monoclinic ordered AlSe$_{0.5}$S$_{0.5}$ in P2/m by BLYP+D3(BJ) => calculated E$_{g}$ 1.1 eV
tetragonal Cs$_{2}$Rb$_{2}$OBr$_{2}$ in I4/mmm by PBEsol => calculated E$_{g}$ 1.0 eV
orthorhombic Zn$_{3}$SeTe$_{2}$ in C222, biaxial ε$_{∥}$ = -0.75%, (001) plane by PBE0 => calculated E$_{g}$ 1.9 eV
orthorhombic ordered CsSnCl$_{2.5}$I$_{0.5}$ in Amm2, biaxial ε$_{∥}$ = -2%, (001) plane by M06-2X => calculated E$_{g}$ 4.0 eV
triclinic ordered AuSeBr$_{0.75}$Cl$_{0.25}$ in P1 by HSE06 => calculated E$_{g}$ 1.2 eV
HfRuI6 in P-31m, +1.5% biaxial strain in the (0001) plane, other dimensions held by LDA+SOC => calculated E$_{g}$ 1.0 eV
monoclinic lithium silver uranium telluride (Li$_{3}$AgU$_{2}$Te$_{6}$) in C2/m by HSE06 => calculated E$_{g}$ 1.3 eV
tetragonal niobium arsenide (Nb$_{3}$As$_{2}$) in P4/m by PBEsol+DMFT => calculated E$_{g}$ 0.0 eV
trigonal In$_{2}$AlPAs$_{2}$ in P3m1, external pressure of 1.5 GPa by HSE12s => calculated E$_{g}$ 1.4 eV
TiW3 in Immm by r2SCAN+SOC => calculated E$_{g}$ 0.0 eV
RbScTe2 in R-3m by r2SCAN+rVV10 => calculated E$_{g}$ 1.1 eV
trigonal ordered MgS$_{0.5}$Se$_{0.25}$Te$_{0.25}$ in P3m1, biaxial ε$_{∥}$ = +2%, (0001) plane by GW (G₀W₀@PBE) => calculated E$_{g}$ 2.9 eV